First-principles data

Formula & Symmetry & Theory & Result & lab value \\
\hline
Ba3RuO6 & R-3 & r2SCAN meta-GGA & net spin moment 0.2 Bohr magnetons per atom & - \\
B1 HfC & - & r2SCAN meta-GGA & compression modulus 246 GPa & bulk modulus 241 GPa (298 K) \\